A15 Mo$_3$Si [Pm-3n] by PET-OMAD-S (machine-learned potential) => unit-cell volume (Z = 2) 114.8 Å³
Ta$_4$H$_3$Se$_2$S$_6$ [P-6m2] by DFT (r2SCAN) => unit-cell volume (Z = 1) 261.0 Å³
SnCuCeH [P-3m1] by SevenNet-l3i5+D3(BJ) (machine-learned potential) => unit cell volume (8 atoms) 138.7 Å³
CoIr$_3$ [Pm-3m] by rSCAN (remark: doubtful: a missing or small moment may come from starting with too little spin, or none) => volume of the conventional unit cell (4 atoms) 53.13 Å³
Co$_5$RhMo$_2$ [Amm2] by DFT (r2SCAN) => volume of the unit cell 190.8 Å³, number of atoms in the cell 16
TiOF [P4/mmm] by DFT (r2SCAN) => volume of the conventional unit cell (3 atoms) 32.07 Å³
3R-MoSeS [R3m] by vdW-DF-cx => cell volume (hexagonal axes) 167.8 Å³, number of atoms in the cell 9
rock-salt ThN [Fm-3m] by DFT (r2SCAN) => unit cell volume (Z = 4) 138.2 Å³
TiKCs$_2$F$_6$ [Fm-3m] by DFT (r2SCAN) => cell volume 752.2 Å³, number of formula units Z 4, volume per atom 18.81 Å³
SnHfO$_4$ [Cmmm] by r2SCAN+rVV10 => volume of the conventional unit cell 147.3 Å³, number of atoms in the cell 12, volume per atom 12.27 Å³
Al [P6$_3$/mmc] by DFT (r2SCAN) => unit cell volume (8 atoms) 140.0 Å³
TaBaO$_3$ [P6$_3$/mmc] by DFT (r2SCAN) => cell volume V 290.8 Å³, number of formula units Z 4
β-Sn [I4$_1$/amd] by optB86b-vdW => unit-cell volume 110.8 Å³, number of atoms in the cell 4
Zn$_3$MgO$_4$ [R3m] by DFT (r2SCAN) => unit cell volume (hexagonal axes, 24 atoms) 283.3 Å³
FeScSi$_2$ [Pbam] by DFT (r2SCAN) => unit cell volume 681.6 Å³, number of atoms in the cell 48, volume per atom 14.20 Å³
VNbS$_5$ [P2$_1$/m] by rVV10 => unit-cell volume 266.0 Å³, number of atoms in the cell 14, volume per atom 19.00 Å³
Sc$_4$FeSbO$_{10}$ [Pm] by r2SCAN+U => unit cell volume 730.9 Å³, number of atoms in the cell 64
WVSb2 [P-6m2] by MACE-MPA-0 (machine-learned potential) (remark: doubtful: it relaxed to a cell whose proportions differ from the given one's by over 8%) => conventional cell volume (Z = 1) 77.30 Å³
Ca3LaAlAs4 [Pcca] by DFT (r2SCAN) => cell volume (Z = 8) 1889 Å³, volume per atom 26.24 Å³
YCuOTe [P4/nmm] by r2SCAN+D3(BJ)-ATM => cell volume V 146.8 Å³, number of atoms in the cell 8
RhCo4 [I4/mmm] by DFT-PBEsol => conventional cell volume 111.7 Å³, number of atoms in the cell 10
Nb$_2$HgO$_6$ [C2/m] by DFT (r2SCAN) => unit cell volume (Z = 2) 245.5 Å³
Zn$_3$Cd$_2$MgO$_6$ [P31m] by AM05 => conventional cell volume 159.5 Å³, number of atoms in the cell 12, volume per atom 13.29 Å³
SnCdCu$_2$O$_4$ [C2] by rev-vdW-DF2 => unit cell volume 250.6 Å³, number of atoms in the cell 16